Computed values

triclinic Zn2CdAl2Se6 (space group P1, triclinic) was studied in LDA (remark: doubtful: it includes the strain energy of another functional's geometry), where its energy relative to the composition-weighted average of Zn3Al2Se6 and Cd3Al2Se6 in their R3 forms equals 0.892 meV/atom.